Computed values

crystal	space group	method	result
trigonal Ni$_2$In$_3$	P$\bar{3}$m1, No. 164	GGA-PBEsol	unit cell volume 86.68 Å³; number of atoms in the cell 5
Nb3Au	Pm-3n	GGA-PBEsol	unit cell volume 138.5 Å³; number of atoms in the cell 8; volume per atom 17.31 Å³
Cu2Sc2S3Te	C2	vdW-DF3-opt2	unit cell volume 310.8 Å³; number of formula units Z 2; volume per atom 19.42 Å³
rhombohedral RhCo$_4$Ni$_2$	R3m, No. 160	GGA-PBE	unit cell volume (hexagonal axes) 242.6 Å³; number of atoms in the cell 21
tetragonal Ta$_5$Pt$_2$	I4/mmm, No. 139	HISS	unit cell volume 241.3 Å³; number of atoms in the cell 14
CaAuAs	P-6m2	PET-MAD-S 1.6 (machine-learned potential)	unit cell volume (3 atoms) 68.32 Å³; volume per atom 22.77 Å³
Ru3Ag2NiAl2	P4/mmm	PET-OMat-S (machine-learned potential)	unit cell volume (8 atoms) 115.6 Å³
tetragonal PbZr$_2$O$_2$	I4/mmm, No. 139	GGA-PBEsol	unit cell volume 159.5 Å³; number of formula units Z 2
orthorhombic MgZnPtO$_4$	Imma, No. 74	r²SCAN	unit cell volume (Z = 4) 307.4 Å³
BaGe2	Cmmm	r²SCAN	unit cell volume (Z = 2) 171.4 Å³
ZrTiB4	P6/mmm	r2SCAN+rVV10	unit cell volume 56.13 Å³; number of formula units Z 1; volume per atom 9.355 Å³
tetragonal Ca$_3$Hf$_2$O$_7$	I4/mmm, No. 139	revPBE0	unit cell volume 338.9 Å³; number of atoms in the cell 24; volume per atom 14.12 Å³
Pb2Bi2STe4	R3m	LDA	unit cell volume (hexagonal axes) 856.5 Å³; number of formula units Z 3; volume per atom 31.72 Å³
rhombohedral Pb$_2$CdSnS$_4$	R3m, No. 160	r²SCAN	unit cell volume (hexagonal axes) 587.0 Å³; number of formula units Z 3; volume per atom 24.46 Å³
monoclinic CsSbS$_2$	P2$_1$/c, No. 14	PBE+D3	unit cell volume (16 atoms) 514.2 Å³
ZrIrSi	Pnma	GGA-PBEsol	unit cell volume (12 atoms) 189.3 Å³